First-principles data

Calculations on Dy3Ir7B2 (space group R-3m) with DFT (r2SCAN) yield a unit-cell volume (hexagonal axes) of 562.0 Å³, a number of atoms in the cell of 36 and a volume per atom of 15.61 Å³.
Calculations on Hf3 S8 V1 (space group C2/m) with r2SCAN+rVV10 yield a unit cell volume (24 atoms) of 524.4 Å³.
Calculations on N2 Sn1 Sr1 (space group I-42d) with DFT (r2SCAN) yield a unit cell volume of 271.9 Å³ and a number of formula units Z of 4.
Calculations on TaNbRu (space group Fmm2) with HISS yield a conventional cell volume of 195.6 Å³ and a number of formula units Z of 4.
Calculations on Cu1 In1 O1 (space group Cmme) with SevenNet-l3i5 (machine-learned potential) (remark: doubtful: it relaxed to a cell whose proportions differ from the given one's by over 8%) yield a unit cell volume (Z = 4) of 211.6 Å³.
With PET-OMat-S (machine-learned potential), we obtain for BST50 (space group P4/mmm) a volume of the unit cell of 126.9 Å³, a number of atoms in the cell of 10 and a volume per atom of 12.69 Å³.
With DFT (r2SCAN), we obtain for N16 W1 Zr15 (space group P-6m2) a cell volume of 381.4 Å³ and a number of formula units Z of 1.
Calculations on Hf1 O6 Pb2 Ti1 (space group P4/mmm) with MACE-MPA-0 (machine-learned potential) yield a unit-cell volume (10 atoms) of 135.1 Å³.
With vdW-DF3-opt2, we obtain for Au1 Ir4 Pd1 Zn6 (space group I4/mmm) a conventional cell volume (Z = 2) of 334.6 Å³.
With hybrid DFT (HSE06), we obtain for lithium gallium telluride (space group I4/mcm) a cell volume of 427.7 Å³ and a number of formula units Z of 4.
Calculations on Ho3Cu4Ge4 (space group Immm) with DFT (r2SCAN) yield a volume of the conventional unit cell (Z = 2) of 378.0 Å³.
With DFT (PBEsol), we obtain for Mn7Sn (space group Fm-3m) (remark: doubtful) a unit cell volume (Z = 4) of 389.5 Å³.
With DFT (r2SCAN), we obtain for Ca1 F6 Ir1 (space group C2/m) a conventional cell volume of 265.3 Å³ and a number of formula units Z of 2.
With DFT (r2SCAN), we obtain for strontium hexafluorosilicate (space group Fm-3m) a unit cell volume of 551.0 Å³ and a number of atoms in the cell of 32.
Calculations on B1 Pt2 (space group Pnnm) with DFT (r2SCAN) yield a volume of the unit cell of 78.77 Å³ and a number of atoms in the cell of 6.
Calculations on Ba1 C2 Co2 (space group I4/mmm) with BLYP yield a unit cell volume of 142.1 Å³ and a number of atoms in the cell of 10.